Simulation summary

crystal	space group	functional	result
intermetallic LaNi₂Mg	R3̄m	HSE12s+SOC	volume of the unit cell (hexagonal axes) 232.5 Å³; number of formula units Z 3
intermetallic La₆CoPb₂	Fm3̄m	r²SCAN	conventional cell volume 1137 Å³; number of formula units Z 4
C15 Al₂Sc	Fd3̄m	r²SCAN+D3	conventional cell volume 424.1 Å³; number of formula units Z 8
intermetallic Pt₄Cu	I4/m	MEAM (force field)	volume of the unit cell (10 atoms) 145.4 Å³; volume per atom 14.54 Å³
NbMnGa	P63/mmc	LDA	cell volume (Z = 2) 83.21 Å³; volume per atom 13.87 Å³
Cs4PdPtC4	P-3m1	r²SCAN+rVV10	volume of the conventional unit cell (Z = 1) 285.3 Å³; volume per atom 28.53 Å³
ZrNbSb (zirconium niobium antimonide)	I4/mmm	r²SCAN	volume of the conventional unit cell (Z = 4) 254.4 Å³
S	C222₁	PET-OMAD-S+D3(BJ) (machine-learned potential)	unit cell volume (8 atoms) 170.9 Å³
CuP₂ (copper phosphide)	P2₁/c	PBEsol	unit cell volume (Z = 4) 188.9 Å³
GdYO3	R-3	r²SCAN	unit cell volume (hexagonal axes, Z = 6) 447.9 Å³
ZrTaCN	P3m1	PET-OMAD-S (machine-learned potential)	volume of the unit cell 45.35 Å³; number of formula units Z 1
HgO	P3221	PET-OMat-S+D3(BJ) (machine-learned potential)	unit-cell volume 101.0 Å³; number of formula units Z 3
Ta5MoPt10	Immm	HSE06	cell volume (Z = 2) 501.8 Å³
cubic perovskite CdCsCl₃	-	PBEsol+D3(BJ)	unit cell volume (5 atoms) 136.6 Å³
SnAu₂Ca₆Cs₂Sb₃	P4mm	r²SCAN+rVV10	conventional cell volume (14 atoms) 457.0 Å³
Na₆PBi	P6̄m2	r²SCAN	conventional cell volume 214.1 Å³; number of atoms in the cell 8